Calculated properties

In14Hf7Zr13N30 [Pm] by r2SCAN -> total spin moment 0.00 μB per formula unit